Calculated properties

According to DFT (r2SCAN), Fe<sub>71</sub>P<sub>18</sub>Mo<sub>6</sub>B<sub>5</sub> glass (remark: a learned potential made the glass; this method failed its lab check) has a κ<sub>ph</sub> at 300 K of 0.83 W/m-K.
According to DFT (r2SCAN), Co<sub>62</sub>B<sub>28</sub>Si<sub>10</sub> glass (remark: a learned potential made the glass; this method failed its lab check) has a κ<sub>ph</sub> at 300 K of 0.90 W/m-K.